Simulation summary

AgZn2WO6 (P1, triclinic)
functional: r2SCAN
44 component of the elastic stiffness tensor in Voigt notation: 36.1 GPa
55 component of the elastic stiffness tensor in Voigt notation: 62.6 GPa
66 component of the elastic stiffness tensor in Voigt notation: 48.8 GPa
14 component of the elastic stiffness tensor in Voigt notation: -9.6 GPa
15 component of the elastic stiffness tensor in Voigt notation: -56.7 GPa
16 component of the elastic stiffness tensor in Voigt notation: -12.3 GPa

Y4GeBiTe2 (P2/m, monoclinic)
functional: r2SCAN+rVV10
46 component of the elastic stiffness tensor in Voigt notation: 18.4 GPa

ordered Cd0.5Zn0.5S (I-42d, tetragonal)
functional: r2SCAN
11 component of the elastic stiffness tensor in Voigt notation: 90.1 GPa
12 component of the elastic stiffness tensor in Voigt notation: 59.6 GPa
13 component of the elastic stiffness tensor in Voigt notation: 59.1 GPa
33 component of the elastic stiffness tensor in Voigt notation: 84.4 GPa
44 component of the elastic stiffness tensor in Voigt notation: 35.9 GPa
66 component of the elastic stiffness tensor in Voigt notation: 35.2 GPa

Ca2InRuO6 (P21/c, monoclinic)
functional: r2SCAN
46 component of the elastic stiffness tensor in Voigt notation: 2.2 GPa

Ti2Ta2Mo3 (C2/m)
functional: r2SCAN
44 component of the elastic stiffness tensor in Voigt notation: 53.4 GPa
55 component of the elastic stiffness tensor in Voigt notation: 72.9 GPa
66 component of the elastic stiffness tensor in Voigt notation: 82.3 GPa
15 component of the elastic stiffness tensor in Voigt notation: -9.8 GPa
25 component of the elastic stiffness tensor in Voigt notation: 3.9 GPa
35 component of the elastic stiffness tensor in Voigt notation: 11.3 GPa

Sr4Pt3Ag (Pmm2, orthorhombic)
functional: r2SCAN
44 component of the elastic stiffness tensor in Voigt notation: 29.3 GPa
55 component of the elastic stiffness tensor in Voigt notation: 21.3 GPa
66 component of the elastic stiffness tensor in Voigt notation: 29.7 GPa

PtCuSn2 (P-3m1)
functional: r2SCAN
11 component of the elastic stiffness tensor in Voigt notation: 142 GPa
12 component of the elastic stiffness tensor in Voigt notation: 97.7 GPa
13 component of the elastic stiffness tensor in Voigt notation: 79.2 GPa
33 component of the elastic stiffness tensor in Voigt notation: 188 GPa
44 component of the elastic stiffness tensor in Voigt notation: 57.0 GPa
14 component of the elastic stiffness tensor in Voigt notation: -1.2 GPa

Ni5SiSb (P4/mmm, tetragonal)
functional: r2SCAN
11 component of the elastic stiffness tensor in Voigt notation: 236 GPa
12 component of the elastic stiffness tensor in Voigt notation: 123 GPa
13 component of the elastic stiffness tensor in Voigt notation: 163 GPa
33 component of the elastic stiffness tensor in Voigt notation: 262 GPa
44 component of the elastic stiffness tensor in Voigt notation: 92.3 GPa
66 component of the elastic stiffness tensor in Voigt notation: 91.5 GPa

GaAl2Te3 (C2/m, monoclinic)
functional: r2SCAN+rVV10
44 component of the elastic stiffness tensor in Voigt notation: 11.5 GPa
55 component of the elastic stiffness tensor in Voigt notation: 11.1 GPa
66 component of the elastic stiffness tensor in Voigt notation: 16.3 GPa
15 component of the elastic stiffness tensor in Voigt notation: 5.5 GPa
25 component of the elastic stiffness tensor in Voigt notation: 5.4 GPa
35 component of the elastic stiffness tensor in Voigt notation: 9.1 GPa

Zn4Al3 (P-1, triclinic)
functional: r2SCAN
11 component of the elastic stiffness tensor in Voigt notation: 179 GPa
12 component of the elastic stiffness tensor in Voigt notation: 42.4 GPa
13 component of the elastic stiffness tensor in Voigt notation: 46.1 GPa
22 component of the elastic stiffness tensor in Voigt notation: 149 GPa
23 component of the elastic stiffness tensor in Voigt notation: 75.4 GPa
33 component of the elastic stiffness tensor in Voigt notation: 144 GPa

NdCoC2 (Cc, monoclinic)
functional: r2SCAN
44 component of the elastic stiffness tensor in Voigt notation: 73.5 GPa
55 component of the elastic stiffness tensor in Voigt notation: 71.9 GPa
66 component of the elastic stiffness tensor in Voigt notation: 97.0 GPa
15 component of the elastic stiffness tensor in Voigt notation: 1.3 GPa
25 component of the elastic stiffness tensor in Voigt notation: 1.1 GPa
35 component of the elastic stiffness tensor in Voigt notation: 2.1 GPa

C14H13Ag2NO5P2 (P-1, triclinic)
functional: r2SCAN+rVV10
24 component of the elastic stiffness tensor in Voigt notation: -2.0 GPa
25 component of the elastic stiffness tensor in Voigt notation: 2.1 GPa
26 component of the elastic stiffness tensor in Voigt notation: 2.1 GPa
34 component of the elastic stiffness tensor in Voigt notation: 3.4 GPa
35 component of the elastic stiffness tensor in Voigt notation: -2.2 GPa
36 component of the elastic stiffness tensor in Voigt notation: 0.3 GPa

FeCr2Ti3(PO4)6 (P1, triclinic)
functional: r2SCAN+U
11 component of the elastic stiffness tensor in Voigt notation: 188 GPa
12 component of the elastic stiffness tensor in Voigt notation: 106 GPa
13 component of the elastic stiffness tensor in Voigt notation: 86.0 GPa
22 component of the elastic stiffness tensor in Voigt notation: 195 GPa
23 component of the elastic stiffness tensor in Voigt notation: 89.3 GPa
33 component of the elastic stiffness tensor in Voigt notation: 184 GPa

clinoenstatite (MgSiO3)
functional: r2SCAN
44 component of the elastic stiffness tensor in Voigt notation: 79.4 GPa
55 component of the elastic stiffness tensor in Voigt notation: 89.1 GPa
66 component of the elastic stiffness tensor in Voigt notation: 89.3 GPa
15 component of the elastic stiffness tensor in Voigt notation: -12.5 GPa
25 component of the elastic stiffness tensor in Voigt notation: -7.8 GPa
35 component of the elastic stiffness tensor in Voigt notation: -30.9 GPa

SrBiO2Cl (Cmcm, orthorhombic)
functional: r2SCAN
44 component of the elastic stiffness tensor in Voigt notation: 15.6 GPa
55 component of the elastic stiffness tensor in Voigt notation: 23.3 GPa
66 component of the elastic stiffness tensor in Voigt notation: 4.3 GPa

Ni(N2H5)2(SO4)2 (P-1, triclinic)
functional: r2SCAN+U+rVV10
11 component of the elastic stiffness tensor in Voigt notation: 122 GPa
12 component of the elastic stiffness tensor in Voigt notation: 48.4 GPa
13 component of the elastic stiffness tensor in Voigt notation: 25.0 GPa
22 component of the elastic stiffness tensor in Voigt notation: 69.0 GPa
23 component of the elastic stiffness tensor in Voigt notation: 27.6 GPa
33 component of the elastic stiffness tensor in Voigt notation: 102 GPa

NiCr2TiO6 (R3)
functional: r2SCAN+U
15 component of the elastic stiffness tensor in Voigt notation: 4.5 GPa

PaPt3 (P63/mmc)
functional: r2SCAN
11 component of the elastic stiffness tensor in Voigt notation: 357 GPa
12 component of the elastic stiffness tensor in Voigt notation: 188 GPa
13 component of the elastic stiffness tensor in Voigt notation: 153 GPa
33 component of the elastic stiffness tensor in Voigt notation: 291 GPa
44 component of the elastic stiffness tensor in Voigt notation: 38.3 GPa

InSbSe3 (Cmc21, orthorhombic)
functional: r2SCAN+rVV10
remark: elastically unstable
11 component of the elastic stiffness tensor in Voigt notation: 96.1 GPa
12 component of the elastic stiffness tensor in Voigt notation: 20.5 GPa
13 component of the elastic stiffness tensor in Voigt notation: 34.4 GPa
22 component of the elastic stiffness tensor in Voigt notation: 41.0 GPa
23 component of the elastic stiffness tensor in Voigt notation: 8.0 GPa
33 component of the elastic stiffness tensor in Voigt notation: 73.2 GPa

DyNi2Ge2 (I4/mmm)
functional: r2SCAN
11 component of the elastic stiffness tensor in Voigt notation: 219 GPa
12 component of the elastic stiffness tensor in Voigt notation: 69.3 GPa
13 component of the elastic stiffness tensor in Voigt notation: 102 GPa
33 component of the elastic stiffness tensor in Voigt notation: 202 GPa
44 component of the elastic stiffness tensor in Voigt notation: 57.9 GPa
66 component of the elastic stiffness tensor in Voigt notation: 41.5 GPa

ScHf4Ti (C2, monoclinic)
functional: r2SCAN
46 component of the elastic stiffness tensor in Voigt notation: -0.9 GPa

YNb2Co2 (I4/mmm, tetragonal)
functional: r2SCAN
11 component of the elastic stiffness tensor in Voigt notation: 224 GPa
12 component of the elastic stiffness tensor in Voigt notation: 124 GPa
13 component of the elastic stiffness tensor in Voigt notation: 104 GPa
33 component of the elastic stiffness tensor in Voigt notation: 164 GPa
44 component of the elastic stiffness tensor in Voigt notation: 53.7 GPa
66 component of the elastic stiffness tensor in Voigt notation: 77.1 GPa

BaTe2 (C2/m, monoclinic)
functional: r2SCAN+rVV10
remark: elastically unstable
46 component of the elastic stiffness tensor in Voigt notation: -18.0 GPa

Ca2Ag3Zn (Cm, monoclinic)
functional: r2SCAN
46 component of the elastic stiffness tensor in Voigt notation: 4.9 GPa

C20H32Ag2N6O6P2 (P-1, triclinic)
functional: r2SCAN+rVV10
45 component of the elastic stiffness tensor in Voigt notation: 1.5 GPa
46 component of the elastic stiffness tensor in Voigt notation: 1.0 GPa
56 component of the elastic stiffness tensor in Voigt notation: 2.9 GPa

TmPtGa (Pnma, orthorhombic)
functional: r2SCAN
11 component of the elastic stiffness tensor in Voigt notation: 161 GPa
12 component of the elastic stiffness tensor in Voigt notation: 92.9 GPa
13 component of the elastic stiffness tensor in Voigt notation: 95.8 GPa
22 component of the elastic stiffness tensor in Voigt notation: 219 GPa
23 component of the elastic stiffness tensor in Voigt notation: 117 GPa
33 component of the elastic stiffness tensor in Voigt notation: 200 GPa

Ga2(HPO3)3·4H2O (P21)
functional: r2SCAN
44 component of the elastic stiffness tensor in Voigt notation: 28.5 GPa
55 component of the elastic stiffness tensor in Voigt notation: 17.0 GPa
66 component of the elastic stiffness tensor in Voigt notation: 29.4 GPa
15 component of the elastic stiffness tensor in Voigt notation: -4.7 GPa
25 component of the elastic stiffness tensor in Voigt notation: -1.0 GPa
35 component of the elastic stiffness tensor in Voigt notation: 0.6 GPa

Cu2Ag2Zn3 (C2/m, monoclinic)
functional: r2SCAN
44 component of the elastic stiffness tensor in Voigt notation: 63.2 GPa
55 component of the elastic stiffness tensor in Voigt notation: 32.5 GPa
66 component of the elastic stiffness tensor in Voigt notation: 55.2 GPa
15 component of the elastic stiffness tensor in Voigt notation: -27.2 GPa
25 component of the elastic stiffness tensor in Voigt notation: -1.9 GPa
35 component of the elastic stiffness tensor in Voigt notation: 24.0 GPa

CuGaAl (F-43m, cubic)
functional: r2SCAN
11 component of the elastic stiffness tensor in Voigt notation: 159 GPa
12 component of the elastic stiffness tensor in Voigt notation: 78.8 GPa
44 component of the elastic stiffness tensor in Voigt notation: 64.9 GPa

ScV3O9 (C2/c)
functional: r2SCAN
44 component of the elastic stiffness tensor in Voigt notation: 15.6 GPa
55 component of the elastic stiffness tensor in Voigt notation: 33.7 GPa
66 component of the elastic stiffness tensor in Voigt notation: 32.9 GPa
15 component of the elastic stiffness tensor in Voigt notation: -4.2 GPa
25 component of the elastic stiffness tensor in Voigt notation: 7.6 GPa
35 component of the elastic stiffness tensor in Voigt notation: 8.2 GPa

In9GaBi2 (P4/mmm)
functional: r2SCAN
11 component of the elastic stiffness tensor in Voigt notation: 43.5 GPa
12 component of the elastic stiffness tensor in Voigt notation: 41.8 GPa
13 component of the elastic stiffness tensor in Voigt notation: 37.8 GPa
33 component of the elastic stiffness tensor in Voigt notation: 49.8 GPa
44 component of the elastic stiffness tensor in Voigt notation: 8.1 GPa
66 component of the elastic stiffness tensor in Voigt notation: 7.0 GPa

Rh3Ir7 (C2/m)
functional: r2SCAN
44 component of the elastic stiffness tensor in Voigt notation: 254 GPa
55 component of the elastic stiffness tensor in Voigt notation: 181 GPa
66 component of the elastic stiffness tensor in Voigt notation: 252 GPa
15 component of the elastic stiffness tensor in Voigt notation: 28.7 GPa
25 component of the elastic stiffness tensor in Voigt notation: 0.8 GPa
35 component of the elastic stiffness tensor in Voigt notation: -31.5 GPa